Computed values

Calculations on the oxygen self-interstitial (Oᵢ) in inverse spinel SnMg₂O₄ (Imma, no. 74) with HSE06 hybrid DFT (remark: further charges may be stable) yield a transition level above valence band (+1/0) of 1.43 eV, a transition level below conduction band (+1/0) of 3.05 eV, a transition level above valence band (0/-2) of 3.89 eV and a transition level below conduction band (0/-2) of 0.59 eV.
With HSE06 hybrid DFT, we obtain for B vacancy in Ca3SbBO3 (P63/mmc) a transition level above valence band (-2/-3) of 0.97 eV and a transition level below conduction band (-2/-3) of 1.93 eV.
Calculations on a vacancy on the barium sublattice (VBa) in TiBa₄Sb₄ (P4₂/nmc, no. 137) with r²SCAN+rVV10 with HSE06 band edges yield a transition level above valence band (+2/0) of 0.09 eV, a transition level below conduction band (+2/0) of 1.00 eV, a transition level above valence band (-1/-2) of 0.37 eV and a transition level below conduction band (-1/-2) of 0.72 eV.
Calculations on tin replacing antimony (SnSb) in ScCuSb₂S₅ (Cmc2₁, no. 36) (4a site at (0, 0.35, 0.78)) with r²SCAN+rVV10 with HSE06 band edges yield a transition level above valence band (0/-1) of 0.03 eV and a transition level below conduction band (0/-1) of 1.55 eV.
Calculations on a vacancy on the vanadium sublattice (v_V) in VCa₂O₄Cl (Pbcm, no. 57) with r²SCAN with HSE06 band edges (remark: further charges may be stable) yield a transition level above valence band (+2/+1) of 1.40 eV, a transition level below conduction band (+2/+1) of 3.53 eV, a transition level above valence band (+1/0) of 2.03 eV, a transition level below conduction band (+1/0) of 2.90 eV, a transition level above valence band (0/-1) of 2.91 eV and a transition level below conduction band (0/-1) of 2.02 eV.
With r²SCAN+rVV10 with HSE06 band edges, we obtain for a sulfur antisite on the mercury site (SHg) in ordered Hg₀.₅Cd₀.₅S (Pmn2₁, no. 31) (remark: further charges may be stable) a transition level above valence band (+2/+1) of 0.24 eV, a transition level below conduction band (+2/+1) of 1.00 eV, a transition level above valence band (+1/0) of 0.58 eV and a transition level below conduction band (+1/0) of 0.66 eV.
With DD-RSH-CAM, we obtain for interstitial H in beta-AgVO3 (Cm) a transition level above valence band (+1/0) of 1.14 eV and a transition level below conduction band (+1/0) of 2.61 eV.
Calculations on fluorine replacing selenium (FSe) in BiSe₂ (C2/m, no. 12) (4i site at (0.35, 0, 0.39)) with DD-RSH-CAM yield a transition level above valence band (+1/0) of 1.06 eV and a transition level below conduction band (+1/0) of 0.00 eV.
With r²SCAN with HSE06 band edges, we obtain for the germanium self-interstitial (Geᵢ) in Sr₂Ge₃O₈ (C2/m, no. 12) a transition level above valence band (+1/0) of 3.65 eV, a transition level below conduction band (+1/0) of 1.02 eV, a transition level above valence band (0/-2) of 3.94 eV and a transition level below conduction band (0/-2) of 0.73 eV.
With r²SCAN+rVV10 with HSE06 band edges, we obtain for the cadmium self-interstitial (Cdᵢ) in ZnCd₂Se₃ (Imm2, no. 44) (remark: further charges may be stable) a transition level above valence band (+2/+1) of 1.64 eV, a transition level below conduction band (+2/+1) of 0.07 eV, a transition level above valence band (+1/0) of 1.69 eV and a transition level below conduction band (+1/0) of 0.02 eV.
With HSE06 hybrid DFT, we obtain for Al on Sn's site in Ca2PtSnO6 (P21/c) (remark: further charges may be stable) a transition level above valence band (0/-1) of 0.32 eV and a transition level below conduction band (0/-1) of 2.44 eV.
With r²SCAN with HSE06 band edges, we obtain for tin replacing bismuth (SnBi) in Bi₂Si₂O₇ (C2/m, no. 12) a transition level above valence band (+1/-1) of 2.28 eV and a transition level below conduction band (+1/-1) of 1.21 eV.
With DD-RSH-CAM, we obtain for Cu vacancy in CuBSeS (Cc) a transition level above valence band (0/-1) of 0.07 eV and a transition level below conduction band (0/-1) of 2.61 eV.
Calculations on nitrogen replacing oxygen (NO) in BiScB₂O₆ (R3̄, no. 148) with HSE06 hybrid DFT yield a transition level above valence band (0/-1) of 1.56 eV and a transition level below conduction band (0/-1) of 3.57 eV.
Calculations on electrons trapped by the film itself in glassy Sn–O (33.3 at.% Sn and 66.7 at.% O) (site-averaged) with HSE06 hybrid DFT (remark: this method failed its lab check; a learned potential made the glass; only 1 of 6 sites gave a value) yield a transition level above valence band (0/-2) of 3.43 eV and a transition level below conduction band (0/-2) of -1.13 eV.
With r²SCAN+rVV10 with HSE06 band edges, we obtain for lithium replacing cadmium (LiCd) in CdAg₂GeTe₂Se₂ (C2, no. 5) a transition level above valence band (0/-1) of 0.05 eV and a transition level below conduction band (0/-1) of 0.74 eV.
With HSE06 hybrid DFT, we obtain for a molybdenum antisite on the lutetium site (MoLu) in Na₂LuMoO₈P (Ibca, no. 73) a transition level above valence band (+3/+2) of 1.24 eV, a transition level below conduction band (+3/+2) of 4.47 eV, a transition level above valence band (+2/+1) of 2.18 eV, a transition level below conduction band (+2/+1) of 3.53 eV, a transition level above valence band (+1/0) of 3.62 eV and a transition level below conduction band (+1/0) of 2.09 eV.
With HSE06 hybrid DFT, we obtain for nitrogen replacing oxygen (NO) in NiAs-type BaO (P6₃/mmc, no. 194) a transition level above valence band (0/-1) of 2.12 eV and a transition level below conduction band (0/-1) of 1.69 eV.
With r²SCAN+rVV10 with HSE06 band edges, we obtain for a vacancy on the tellurium sublattice (VTe) in ordered Hg₀.₅Cd₀.₅Te (P4̄m2, no. 115) (remark: further charges may be stable) a transition level above valence band (+2/0) of 0.34 eV and a transition level below conduction band (+2/0) of 0.38 eV.
Calculations on the vacancy-lithium pair (V_Si–Liᵢ) in α-quartz SiO₂ (P3₂21, no. 154) with HSE06 hybrid DFT (remark: the host may rearrange around v_Si–Li_i(+1); the host may rearrange around v_Si–Li_i(0)) yield a transition level above valence band (+1/0) of 1.87 eV and a transition level below conduction band (+1/0) of 5.91 eV.
With r2SCAN meta-GGA, we obtain for manganese replacing aluminum (MnAl) in AlN a transition level above valence band (+2/+1) of 0.60 eV, a transition level above valence band (+1/0) of 1.22 eV and a transition level above valence band (0/-1) of 2.08 eV. Experiment gives AlN (P63mc) a defect level above the valence band of 2.6 eV (for Mn, deep acceptor, photoionization absorption bands).
With HSE06 hybrid DFT, we obtain for S on P's site in Ag2Cd3P10 (R3m) (site 9b at 0.18 0.82 0.24) (remark: further charges may be stable) a transition level above valence band (+1/-1) of 1.30 eV and a transition level below conduction band (+1/-1) of 0.22 eV.
With r2SCAN meta-GGA, we obtain for indium replacing aluminum (InAl) in glassy Al–Si–O (25 at.% Al, 12.5 at.% Si and 62.5 at.% O) (site-averaged) (remark: the same calculation in HSE06 failed its lab check; a learned potential made the glass) a transition level above valence band (+1/0) of -0.08 eV, a transition level above valence band (0/-1) of 3.71 eV, a transition level above valence band (-1/-2) of 3.31 eV and a transition level above valence band (0/-2) of 3.51 eV.
With PBE0, we obtain for the magnesium-silicon pair (MgHf–SiHf) in ferroelectric orthorhombic HfO₂ a transition level above valence band (-2/-3) of 5.53 eV.
Calculations on a vacancy on the boron sublattice (VB) in LuBiB₂O₆ (R3̄, no. 148) with r²SCAN with HSE06 band edges yield a transition level above valence band (+3/+2) of 0.16 eV, a transition level below conduction band (+3/+2) of 5.09 eV, a transition level above valence band (+2/+1) of 0.71 eV, a transition level below conduction band (+2/+1) of 4.54 eV, a transition level above valence band (+1/0) of 1.43 eV and a transition level below conduction band (+1/0) of 3.82 eV.
Calculations on interstitial H in chalcopyrite CdGeP2 (I-42d) with r²SCAN with HSE06 band edges (remark: further charges may be stable) yield a transition level above valence band (+1/-1) of 1.32 eV and a transition level below conduction band (+1/-1) of 0.34 eV.
Calculations on N on Se's site in Cd4Te3Se (Pmm2) with r²SCAN+rVV10 with HSE06 band edges yield a transition level above valence band (0/-1) of 0.04 eV and a transition level below conduction band (0/-1) of 1.35 eV.
With HSE06 hybrid DFT, we obtain for a silicon antisite on the nitrogen site (SiN) in glassy N-Si (42.9 at.% Si, balance N) (site-averaged) (remark: this method failed its lab check in oxides; a learned potential made the glass) a transition level above valence band (+2/+1) of 0.53 eV, a transition level below conduction band (+2/+1) of 3.68 eV, a transition level above valence band (+1/0) of 2.36 eV, a transition level below conduction band (+1/0) of 1.85 eV, a transition level above valence band (0/-1) of 2.06 eV and a transition level below conduction band (0/-1) of 2.15 eV.
With DD-RSH-CAM, we obtain for hydrogen at an interstitial site (Hᵢ) in HfCa₂O₄ (Pbam, no. 55) a transition level above valence band (+1/-1) of 4.64 eV and a transition level below conduction band (+1/-1) of 2.35 eV.
With HSE06 hybrid DFT, we obtain for chlorine replacing sulfur (ClS) in Al₂SrS₄ (Fddd, no. 70) (Wyckoff position 32h (0.0, 0.25, 0.67)) a transition level above valence band (+1/-1) of 3.70 eV, a transition level below conduction band (+1/-1) of 1.11 eV, a transition level above valence band (-1/-2) of 4.58 eV and a transition level below conduction band (-1/-2) of 0.23 eV.